compound  space group  case  functional  result
SrThCu2Si2  P-3m1  -  r2SCAN  volume 21.4 Å³/atom
wolframite InTaO₄  No. 13  magnesium-on-indium substitution (Mg_In)  r2SCAN with HSE06 band edges  zero phonon line (electron capture at charge 0) 4.26 eV; relaxation energy (electron capture at charge 0) 1.34 eV; mean phonon energy (electron capture at charge 0) 54 meV; lower bound on the Huang Rhys factor (electron capture at charge 0) 25.0; classical barrier to nonradiative capture (electron capture at charge 0) 1.59 eV; emission peak if radiative (electron capture at charge 0) 2.92 eV